Calculated properties

## scandium aluminate (ScAlO₃) (space group C2/m)
SevenNet-0 (machine-learned potential) results
cell volume V (20 atoms): 231.4 Å³
volume per atom: 11.57 Å³

## Cd₂Sn₂STe₃ (space group P4/mmm)
PET-OMAD-S (machine-learned potential) results
conventional cell volume: 216.3 Å³
number of formula units Z: 1

## MgIn₃ (space group I4/mmm)
WC results
unit cell volume: 190.8 Å³
number of atoms in the cell: 8

## Pt6Si2Ge (space group P-6)
PET-OMat-S (machine-learned potential) results
conventional cell volume (9 atoms): 136.7 Å³

## ordered K₀.₅Na₀.₅AgSe (space group P3̄m1)
MS-PBEl results
unit cell volume (6 atoms): 155.3 Å³
volume per atom: 25.88 Å³

## Ag₃O (space group P6₃22)
r2SCAN results
volume of the unit cell (8 atoms): 127.5 Å³

## Au₄Cu (space group I4/mmm)
PBEsol results
conventional cell volume: 158.7 Å³
number of formula units Z: 2

## MgPb (space group Pmma)
SevenNet-0 (machine-learned potential) results
unit cell volume (4 atoms): 106.3 Å³
volume per atom: 26.58 Å³